Calculations on Ruddlesden–Popper Li2SrNb2O7 [Cmcm] with r2SCAN yield a bulk modulus of 120 GPa.

Calculations on La3Rh2Pt7 [R-3m] with r2SCAN yield a bulk modulus of 169 GPa.

Calculations on Sc7In [Fm-3m] with r2SCAN yield a bulk modulus of 58 GPa.

With PET-MAD-S 1.6 (machine-learned potential), we obtain for Rb2Pb3Te5 [C2/m] a bulk modulus of 19 GPa.

Calculations on CuRuAl2 [P4/mmm] (1 + 1 superlattice) with PET-OMat-S (machine-learned potential) yield a bulk modulus of 154 GPa.

Calculations on CaMg4Sn2 [P42/mnm] with r2SCAN yield a bulk modulus of 44 GPa.

Calculations on Zn4AsPN6 [Cm] with PET-OMAD-S (machine-learned potential) yield a bulk modulus of 172 GPa.

Calculations on BaPdZnSn2 [P4/nmm] with r2SCAN yield a bulk modulus of 62 GPa.